Computed values

Within r²SCAN, Li2PdF6 in P42/mnm is found to have a vib. free energy (50 K) of 60 meV per atom, a vib. free energy (100 K) of 58 meV per atom, a vib. free energy (200 K) of 49 meV per atom, a vib. free energy (298 K) of 31 meV per atom, a vib. free energy (600 K) of -60 meV per atom and a vib. free energy (1000 K) of -236 meV per atom.